Calculated properties

| Crystal | Method | Remark | Vibrational entropy at 300 K [k_B per atom] | Zero-point energy [meV/atom] |
|---|---|---|---|---|
| amorphous SiYAlOxNy (Si:Y:Al = 49:30:21, O:N = 82:18) | r²SCAN+rVV10 | a learned potential made the glass | 1.84 | 90.7 |
| amorphous SiCaBOxNy (Si:Ca:B = 86:8:6, O:N = 65:35) | r²SCAN+rVV10 | a learned potential made the glass | 1.53 | 106 |
| Fe0.72Cu0.05B0.23 glass | r²SCAN | a learned potential made the glass | 2.92 | 50.5 |
| amorphous Zn0.59In0.41O1.2 | r²SCAN+rVV10 | a learned potential made the glass | 2.80 | 58.0 |
| amorphous Si67B33 oxynitride with 38% N | r²SCAN+rVV10 | a learned potential made the glass | 1.38 | 116 |
| amorphous Zn0.78W0.15In0.07O1.335 | r²SCAN+rVV10 | a learned potential made the glass | 2.79 | 61.8 |
| Fe0.74Nb0.11B0.15 glass | r²SCAN | a learned potential made the glass | 3.21 | 44.8 |
| amorphous Hf66Si21Al13 oxynitride with 10% N | r²SCAN+rVV10 | a learned potential made the glass | 2.18 | 78.2 |
| amorphous B-H-Si (33 at.% H and 9 at.% Si, balance B, density 1.526 g/cm³) | r²SCAN+rVV10 | a learned potential made the glass | 0.916 | 160 |
| Fe0.64Si0.14B0.22 glass | r²SCAN | a learned potential made the glass | 2.80 | 53.6 |
| amorphous Ti0.62Zn0.12N0.26 | r²SCAN | a learned potential made the glass; some cells are partly ordered | 2.73 | 55.2 |
| amorphous Ba0.37Zr0.32La0.31O1.475 | r²SCAN+rVV10 | a learned potential made the glass | 3.18 | 51.4 |
| amorphous In0.14Te0.86 | r²SCAN+rVV10 | a learned potential made the glass | 6.13 | 16.6 |
| amorphous Si0.47B0.25Zn0.16La0.12O1.655 | r²SCAN+rVV10 | a learned potential made the glass | 2.01 | 98.6 |
| amorphous Si0.54Mg0.26Ti0.2O1.74 | r²SCAN+rVV10 | a learned potential made the glass | 1.83 | 92.0 |
| amorphous Ge0.44Sb0.19Se0.37 | r²SCAN+rVV10 | a learned potential made the glass | 4.91 | 25.5 |
| amorphous Bi68Ga22Pb10 oxide | r²SCAN+rVV10 | a learned potential made the glass | 3.42 | 52.3 |
| amorphous B0.6Si0.4O1.7 | r²SCAN+rVV10 | a learned potential made the glass | 1.67 | 119 |
| amorphous Si81Al10B9 oxynitride with 75% N | r²SCAN+rVV10 | a learned potential made the glass | 1.25 | 111 |
| amorphous Ga40Sn40In20 oxide | r²SCAN+rVV10 | a learned potential made the glass | 2.39 | 68.1 |
| amorphous Si0.3Ga0.26Zn0.25W0.19O1.81 | r²SCAN+rVV10 | a learned potential made the glass | 2.31 | 80.8 |
| amorphous Ti0.83Bi0.17O1.915 | r²SCAN+rVV10 | a learned potential made the glass | 2.27 | 70.5 |
| amorphous Sb0.29Se0.33S0.38 | r²SCAN+rVV10 | - | 4.79 | 29.0 |
| amorphous Sn0.69Zn0.25Ga0.06O1.72 | r²SCAN+rVV10 | a learned potential made the glass | 2.43 | 66.8 |
| amorphous B0.42Al0.39Ba0.19O1.405 | r²SCAN+rVV10 | a learned potential made the glass | 2.02 | 100 |
| Fe0.4Co0.25B0.35 glass | r²SCAN | a learned potential made the glass | 2.57 | 59.4 |
| amorphous Al74Si26 oxynitride with 43% N | r²SCAN+rVV10 | a learned potential made the glass | 1.47 | 97.3 |
| amorphous Hf0.4Ta0.35Ba0.25O1.925 | r²SCAN+rVV10 | a learned potential made the glass | 2.75 | 64.5 |
| amorphous Si52Li23B16La9 oxide | r²SCAN+rVV10 | a learned potential made the glass | 1.85 | 98.8 |
| amorphous Ge23Te77 | r²SCAN+rVV10 | a learned potential made the glass | 5.85 | 19.2 |
| Mn0.35Co0.31B0.2P0.14 glass | r²SCAN | a learned potential made the glass | 2.92 | 51.2 |
| amorphous Al0.34Sn0.32In0.2Ga0.14O1.66 | r²SCAN+rVV10 | a learned potential made the glass | 2.15 | 74.8 |